With r²SCAN, we obtain for Pt3Sn2 in Cmcm a formation energy of -0.50 eV/atom. With PET-OMAD-S (machine-learned potential), we obtain for ScTlSe2 in No. 194 a formation energy of -1.25 eV/atom. Experimentally, SrSeO4 (P21/c) has a formation enthalpy of -1143 kJ/mol (298 K). Calculations on SrSeO4 in P21/c with r²SCAN+D3 yield a formation energy of -1.90 eV/atom. Calculations on TiVInC in No. 186 with r²SCAN yield a formation energy of -0.61 eV/atom.